Simulation summary

We ran DFT (r2SCAN) on Mg₄RhAu (space group #12) and found that its energy above hull is 37 meV/atom, its cohesive energy is 3.05 eV/atom, its states at Fermi level is 0.30 per eV per atom, its unenhanced Sommerfeld coefficient is 4.32 mJ/(mol K²), its density is 6.17 g/cm³ and its formation energy with spin-orbit coupling is -0.437 eV/atom. When Pd₂Tl₃ (space group #164) ((101̄0) in-plane biaxial strain of -0.8%) is calculated with PBEsol+DMFT, the electronic heat capacity coefficient γ is 3.270 mJ/(mol K²). We ran DFT (r2SCAN) on SrAlSiH (space group P3m1) and found that its vibrational entropy (50 K) is 7.6 J/(mol K), its vibrational entropy (100 K) is 27.2 J/(mol K), its vibrational entropy (200 K) is 62.4 J/(mol K), its vibrational entropy (298 K) is 89.2 J/(mol K), its vibrational entropy (600 K) is 145.6 J/(mol K) and its vibrational entropy (1000 K) is 192.8 J/(mol K). We ran DFT (r2SCAN) on TiNi₃Ga₂ (space group #164) and found that its energy above hull is 23 meV/atom, its cohesive energy is 4.53 eV/atom, its states at Fermi level is 0.60 per eV per atom, its unenhanced Sommerfeld coefficient is 8.52 mJ/(mol K²) and its density is 8.20 g/cm³. We ran PBEsol+DMFT on TaVPt₆ (space group #65) and found that its electronic heat capacity coefficient γ is 17.192 mJ/(mol K²). When tetragonal Sr₃Ru₂O₇ ([110], [001] shear strain component = +3.6%) is calculated with PBEsol+DMFT, the electronic heat capacity coefficient γ is 59.63 mJ/(mol K²). As measured, unstrained Sr3Ru2O7 (Ccce) has a Sommerfeld coefficient of 220 mJ/(mol K²) (zero field, specific heat). When ZrTiWTe6 (space group P312) is calculated with PBEsol+DMFT, the electronic heat capacity coefficient γ is 15.165 mJ/(mol K²). When Heusler ScPd₂Al is calculated with DFT (r2SCAN), the vibrational entropy (50 K) is 20.0 J/(mol K), the vibrational entropy (100 K) is 54.0 J/(mol K), the vibrational entropy (200 K) is 107.6 J/(mol K), the vibrational entropy (298 K) is 144.0 J/(mol K), the vibrational entropy (600 K) is 211.6 J/(mol K) and the vibrational entropy (1000 K) is 262.0 J/(mol K).